{"compound": "Sr3AgGa intermetallic", "space_group": "#63", "method": "r2SCAN+rVV10", "electronic density of states at the Fermi level N(EF) [per eV per atom]": 0.71}
{"compound": "Fe5Al8 intermetallic", "space_group": "#217", "method": "r2SCAN", "electronic density of states at the Fermi level N(EF) [per eV per atom]": 0.39}
{"compound": "MgZr2Rh intermetallic", "space_group": "#99", "method": "r2SCAN", "electronic density of states at the Fermi level N(EF) [per eV per atom]": 0.40}
{"compound": "YMg11Cu intermetallic", "space_group": "#12", "method": "r2SCAN", "electronic density of states at the Fermi level N(EF) [per eV per atom]": 0.36}
{"compound": "yttrium tin antimonide (Y10Sn3Sb3)", "space_group": "#189", "method": "r2SCAN", "electronic density of states at the Fermi level N(EF) [per eV per atom]": 0.64}
{"compound": "MgZr4Zn5 intermetallic", "space_group": "#123", "method": "r2SCAN", "electronic density of states at the Fermi level N(EF) [per eV per atom]": 0.36}
{"compound": "ZrCo3B2", "space_group": "R-3m", "method": "r2SCAN", "electronic density of states at the Fermi level N(EF) [per eV per atom]": 0.37}
{"compound": "LaCu3Zn intermetallic", "space_group": "#107", "method": "r2SCAN", "electronic density of states at the Fermi level N(EF) [per eV per atom]": 0.49}
{"compound": "rock salt EuS", "method": "r2SCAN+rVV10", "electronic density of states at the Fermi level N(EF) [per eV per atom]": 0.38}
{"compound": "Ca3Mg9Pd2 intermetallic", "space_group": "#71", "method": "r2SCAN", "electronic density of states at the Fermi level N(EF) [per eV per atom]": 0.51}
{"compound": "Ni6RhPt5 intermetallic", "space_group": "#71", "method": "r2SCAN", "electronic density of states at the Fermi level N(EF) [per eV per atom]": 1.06}
{"compound": "Mg5Au4Zn intermetallic", "space_group": "#123", "method": "r2SCAN", "electronic density of states at the Fermi level N(EF) [per eV per atom]": 0.26}